DFT results

BaSr<sub>2</sub>Cu (Pnna)
functional: DFT (r2SCAN)
states at the Fermi level: 0.96 per eV per atom

NaAg2PO4 (I-42m)
functional: DFT (r2SCAN)
mean Bader charge (Na): 0.90 e
mean Bader charge (Ag): 0.65 e
mean Bader charge (P): 3.83 e
mean Bader charge (O): -1.51 e

B1 HfN, dilute S impurity
functional: DFT (r2SCAN)
remark: it replaces N; with a chemical potential of -3.23 eV for the replaced atom
heat of solution from its element: -0.20 eV

Au<sub>2</sub>AsTe (Cm)
functional: r2SCAN+rVV10
states at the Fermi level: 0.31 per eV per atom